CsRb2AuPb2Sn2 [#59] | r2SCAN+rVV10 | average volume per atom 39.9 A^3/atom